Computed values

[r2SCAN] YPt2Zn (space group Pnma): EFG Vzz (Y) = -2.84 ×10²¹ V/m², ηQ(Y) = 0.06, EFG Vzz (Zn) = 5.41 ×10²¹ V/m², ηQ(Zn) = 0.27, magnitude of CQ(Zn) = 15.9 MHz, position of the highest-frequency peak in the zinc NQR spectrum = 4.72 MHz
[r2SCAN] YAgW2O8 (space group P2/c), at a temperature of 300 K: a-axis lattice thermal conductivity of a single 100 nm grain = 1.3 W/m-K, single-grain lattice thermal conductivity κl (b axis, 100 nm grain) = 0.83 W/m-K, lattice thermal conductivity along the c axis within a single 100 nm grain = 1.2 W/m-K
[LDA] TiNiSi4 (space group R-3m) (remark: without LO-TO splitting): highest Γ-point phonon frequency = 422 cm^-1
[HSE06] SrYbI2F2 (space group P4mm): calculated VBM–CBM gap = 3.26 eV
[r²SCAN with HSE06 band edges] CsK2Ho(PO4)2 (space group P-3m1), O vacancy, 2d position, fractional coordinates 1/3, 2/3, 0.92 (remark: further charges may be stable): unpaired-spin count for q = +2 = 0.00, unpaired-spin count for q = +1 = 1, unpaired-spin count for q = 0 = 0.00
[PBEsol] Ba6Ge2O (space group P2_1/c), F incorporated on the O sublattice, sublattice concentration 1/4: calculated occupied-unoccupied gap = 0.000 eV
[HISS] PtAu3 (space group P-6m2), (11-20) slab, 8.4 Å thick film: calculated VBM–CBM gap = 0.00 eV
[r²SCAN+rVV10] Na3ZnIn3Cl8 (space group R-3m): m*_DOS (electrons) = 0.63 mₑ, effective density of states in the conduction band at 300 K = 1.3e+19 cm^-3, energy separation to the next conduction band = 0.45 eV, effective mass of a hole (m*h) = 1.3 mₑ, hole DOS effective mass = 2.6 mₑ, Nv at 300 K = 1.1e+20 cm^-3
[rev-vdW-DF2] krypton (Kr) (space group P6_3/mmc), at p = 8 GPa: atomic volume = 28.2 Å³/atom
[r²SCAN+rVV10 and r²SCAN] CuC2N3 (space group Cmcm): main Raman peak position = 2351 cm^-1, Raman peak area percent (strongest line) = 49, scattering efficiency of the most intense Raman band = 3500 ×10⁻⁹ per cm per sr, differential Raman cross section per unit volume summed over all lines = 7100 ×10⁻⁹ per cm per sr, average ion-clamped dielectric constant = 4.40
[r2SCAN] Ba2PdPt (space group P2_1/m): 400–700 nm absorption cross section per volume of a sphere in water in the small-particle limit = 16 μm²/μm³, 700–1350 nm absorption cross section per volume of a sphere in water in the small-particle limit = 6.5 μm²/μm³
[r²SCAN+U] Y3Fe4GaO12 (space group I-42d): effective mass of electrons in the (001) plane = 1.9 mₑ, effective electron mass in the c direction = 1.6 mₑ